Heusler Pd2SnTi by DFT (r2SCAN) → energy above hull 25 meV/atom, cohesive energy 4.64 eV/atom, states at Fermi level 0.57 per eV per atom, unenhanced Sommerfeld coefficient 5.40 mJ/(mol K²), density 9.53 g/cm³, formation energy with spin-orbit coupling -0.603 eV/atom
Ni2PtTe6 (nickel platinum telluride) (C2/m) by r2SCAN+rVV10 → energy above hull 6 meV/atom, cohesive energy 3.74 eV/atom, states at Fermi level 0.47 per eV per atom, unenhanced Sommerfeld coefficient 9.90 mJ/(mol K²), density 8.49 g/cm³, formation energy with spin-orbit coupling -0.290 eV/atom
Sc6Sn2B (scandium tin boride) (Fm-3m) by DFT (r2SCAN) → energy above hull 15 meV/atom, cohesive energy 4.69 eV/atom, states at Fermi level 0.61 per eV per atom, unenhanced Sommerfeld coefficient 12.87 mJ/(mol K²), density 4.47 g/cm³, formation energy with spin-orbit coupling -0.593 eV/atom
Mg-Zr compound Mg4Zr5 (I4/mmm) by DFT (r2SCAN) → energy above hull 67 meV/atom, cohesive energy 3.87 eV/atom, states at Fermi level 0.76 per eV per atom, unenhanced Sommerfeld coefficient 16.11 mJ/(mol K²), density 4.52 g/cm³